Calculated properties

Formula, Symmetry, Functional, Remark, Formation energy per atom [eV/atom], lab value
Pd2Sn3, P-3m1, DFT-PBEsol, -, -0.37, -
bismuth monoiodide (BiI), F-43m, PET-OMat-S (machine-learned potential), doubtful: it includes the strain energy of another functional's geometry, 0.50, BiI (C2/m): formation enthalpy -13.33 kcal/mol (298 K)
Sn2Si3Ge3, Cm, PET-OMat-S (machine-learned potential), -, 0.07, -
Al2Ga2As3Sb, Amm2, OFR2, -, -0.37, -
Mg2HfZr3In6, I4mm, DFT (r2SCAN), -, -0.28, -
La3NiSn3Ge2, P-62m, DFT (r2SCAN), -, -0.70, -
Pb2TeO5, C2/c, DFT (r2SCAN), -, -1.25, -
Mg2Ga2Te2Se3, P-3m1, rev-vdW-DF2, -, -0.67, -